First-principles data

1. Ba3SiS5 [Pnma]: r²SCAN+rVV10 isochoric heat capacity (50 K) 74.7 J/(mol K), isochoric heat capacity (100 K) 137.7 J/(mol K), isochoric heat capacity (200 K) 185.4 J/(mol K), isochoric heat capacity (298 K) 203.4 J/(mol K), isochoric heat capacity (600 K) 218.7 J/(mol K), isochoric heat capacity (1000 K) 222.3 J/(mol K)
2. Sc3GeS2 [#71]: r2SCAN isochoric heat capacity (50 K) 21.0 J/(mol K), isochoric heat capacity (100 K) 73.2 J/(mol K), isochoric heat capacity (200 K) 121.8 J/(mol K), isochoric heat capacity (298 K) 136.2 J/(mol K), isochoric heat capacity (600 K) 146.4 J/(mol K), isochoric heat capacity (1000 K) 148.2 J/(mol K)
3. Mn6Si2B [#189]: r2SCAN isochoric heat capacity (50 K) 21.6 J/(mol K), isochoric heat capacity (100 K) 87.3 J/(mol K), isochoric heat capacity (200 K) 164.7 J/(mol K), isochoric heat capacity (298 K) 193.5 J/(mol K), isochoric heat capacity (600 K) 216.0 J/(mol K), isochoric heat capacity (1000 K) 221.4 J/(mol K)
4. clinoenstatite (magnesium metasilicate) (MgSiO3) [#14]: r2SCAN isochoric heat capacity (50 K) 4.5 J/(mol K), isochoric heat capacity (100 K) 23.0 J/(mol K), isochoric heat capacity (200 K) 58.0 J/(mol K), isochoric heat capacity (298 K) 80.0 J/(mol K), isochoric heat capacity (600 K) 108.5 J/(mol K), isochoric heat capacity (1000 K) 118.0 J/(mol K) [experimental value: heat capacity 81.9 J/(mol K) (clinoenstatite, 298 K)]
5. BeHg3S4 [#121]: r2SCAN isochoric heat capacity (50 K) 70.4 J/(mol K), isochoric heat capacity (100 K) 112.0 J/(mol K), isochoric heat capacity (200 K) 160.8 J/(mol K), isochoric heat capacity (298 K) 179.2 J/(mol K), isochoric heat capacity (600 K) 193.6 J/(mol K), isochoric heat capacity (1000 K) 197.6 J/(mol K)
6. SnCrMnO6 [#102]: r²SCAN+U isochoric heat capacity (50 K) 11.7 J/(mol K), isochoric heat capacity (100 K) 48.6 J/(mol K), isochoric heat capacity (200 K) 119.7 J/(mol K), isochoric heat capacity (298 K) 161.1 J/(mol K), isochoric heat capacity (600 K) 204.3 J/(mol K), isochoric heat capacity (1000 K) 216.9 J/(mol K)
7. RhSr3NaO6 [#167]: r2SCAN isochoric heat capacity (50 K) 38 J/(mol K), isochoric heat capacity (100 K) 108 J/(mol K), isochoric heat capacity (200 K) 192 J/(mol K), isochoric heat capacity (298 K) 230 J/(mol K), isochoric heat capacity (600 K) 262 J/(mol K), isochoric heat capacity (1000 K) 270 J/(mol K)
8. Be2MgTe3 [#9]: r²SCAN+rVV10 isochoric heat capacity (50 K) 43.8 J/(mol K), isochoric heat capacity (100 K) 76.2 J/(mol K), isochoric heat capacity (200 K) 114.6 J/(mol K), isochoric heat capacity (298 K) 130.8 J/(mol K), isochoric heat capacity (600 K) 144.6 J/(mol K), isochoric heat capacity (1000 K) 147.6 J/(mol K)
9. BiFeB2O6 [#148]: r²SCAN+U isochoric heat capacity (50 K) 27 J/(mol K), isochoric heat capacity (100 K) 71 J/(mol K), isochoric heat capacity (200 K) 129 J/(mol K), isochoric heat capacity (298 K) 163 J/(mol K), isochoric heat capacity (600 K) 214 J/(mol K), isochoric heat capacity (1000 K) 234 J/(mol K)
10. indium(II) selenide (InSe) [#58]: r²SCAN+rVV10 isochoric heat capacity (50 K) 21.8 J/(mol K), isochoric heat capacity (100 K) 37.4 J/(mol K), isochoric heat capacity (200 K) 46.0 J/(mol K), isochoric heat capacity (298 K) 48.0 J/(mol K), isochoric heat capacity (600 K) 49.4 J/(mol K), isochoric heat capacity (1000 K) 49.8 J/(mol K) [experimental value: InSe (phase not stated): heat capacity 50.3 J/(mol K) (298.15 K)]
11. Ru2BaO6 [#162]: r2SCAN isochoric heat capacity (50 K) 34.2 J/(mol K), isochoric heat capacity (100 K) 72.9 J/(mol K), isochoric heat capacity (200 K) 135.9 J/(mol K), isochoric heat capacity (298 K) 171.9 J/(mol K), isochoric heat capacity (600 K) 208.8 J/(mol K), isochoric heat capacity (1000 K) 218.7 J/(mol K)
12. MnMgKCl6 [#15]: r²SCAN+U+rVV10 isochoric heat capacity (50 K) 71.1 J/(mol K), isochoric heat capacity (100 K) 140.4 J/(mol K), isochoric heat capacity (200 K) 193.5 J/(mol K), isochoric heat capacity (298 K) 209.7 J/(mol K), isochoric heat capacity (600 K) 220.5 J/(mol K), isochoric heat capacity (1000 K) 223.2 J/(mol K)